DFT results

CuZnSrGe$_{2}$ (space group I$\bar{4}$m2)
functional: HSE06
unit-cell volume: 195.1 Å³
number of formula units Z: 2